DFT results

Compound & Space group & System & Method & Remark & CBM effective mass [mₑ] \\
\hline
RbTiSbO4 & P21/m & - & r2SCAN meta-GGA & - & 1.90 \\
Ba2 H8 O8 Pt1 & Pbca, no. 61 & - & r2SCAN meta-GGA & - & 1.60 \\
Ba3(BO3)2 & R-3c & - & r2SCAN meta-GGA & - & 0.51 \\
wurtzite-stannite Cu₂ZnGeS₄ & Pmn2₁, no. 31 & - & r2SCAN meta-GGA & - & 0.22 \\
Pb2ReO5 & P2/c & - & r2SCAN meta-GGA & - & 2.40 \\
Ag2GaBS4 & I-4 & - & MVS & - & 0.25 \\
As1 Rb3 S4 & I-43m, no. 217 & - & v2-sregTM & doubtful & 0.52 \\
ordered InSb₀.₅P₀.₅ & Cm, no. 8 & - & r2SCAN+rVV10 & - & 0.04 \\
YbAcON & Pca21 & - & r2SCAN meta-GGA & - & 1.10 \\
ordered GaTe₀.₅Se₀.₅ & P6₃mc, no. 186 & sheet, 3 ML & DFT-LDA & - & 0.14 \\
cubic PbTiO₃ & Pm-3m, no. 221 & - & HSE06 with spin-orbit coupling where it matters, over all directions & - & 0.74 \\
F2 N3 O1 P1 & P-1, no. 2 & - & r2SCAN+rVV10 & - & 15.00 \\
Bi2 Br1 Ho1 O4 & P4/mmm, no. 123 & - & r2SCAN meta-GGA & - & 0.27 \\
Pb1 Te3 Zn2 & Imm2, no. 44 & - & DFT-LDA & - & 0.43 \\
Pa1 Te4 Tl3 & Cmmm, no. 65 & - & r2SCAN+rVV10 & - & 6.20 \\
C₁₁H₁₂N₂O₃S & P-1, no. 2 & - & r2SCAN+rVV10 & - & 18.00 \\
S11 Ta2 Tl4 & P-1, no. 2 & - & r2SCAN+rVV10 & - & 3.90 \\
Ba7Ir6O19 & C2/m & - & HSE06 hybrid DFT & - & 10.00 \\
C₆H₆S₆ & P2₁/c, no. 14 & - & r2SCAN+D4 & - & 1.52 \\
Cl1 Te1 Y1 & Pmmn, no. 59 & - & r2SCAN+rVV10 & - & 1.10 \\
PbHg3Te4 & I-42m & - & r2SCAN meta-GGA & - & 0.19 \\
Al1 B14 Na1 & Imma, no. 74 & - & r2SCAN meta-GGA & - & 0.53 \\
Rb2HCl & P4/mmm & - & r2SCAN meta-GGA & - & 0.58 \\
ordered In₀.₅Al₀.₅Sb₀.₂₅As₀.₇₅ & Cm, no. 8 & - & HSE06 hybrid DFT & - & 0.08 \\